crystal  space group  functional  result
Au2HfS3  C2/m, #12  r2SCAN+rVV10  unit cell volume (Z = 16) 2220 Å³
ScNbO4  I41/a, #88  HSE06  unit cell volume 261.5 Å³; number of formula units Z 4
Tl2TeO6  P312, #149  r2SCAN  unit cell volume (9 atoms) 121.0 Å³
In2Al4P3Sb3  P3m1, #156  r2SCAN  unit cell volume (12 atoms) 318.1 Å³
RhPd2In6  P-3m1, #164  r2SCAN  unit cell volume (9 atoms) 193.8 Å³
CsLaIr4Ge2Si2  P4mm, #99  r2SCAN  unit cell volume (Z = 1) 215.2 Å³; volume per atom 21.52 Å³
Na2Li2SnO4  C2/m, #12  r2SCAN  unit cell volume 211.9 Å³; number of formula units Z 2
La3Ni2B2N3  I4/mmm, #139  PBEsol  unit cell volume (Z = 2) 274.2 Å³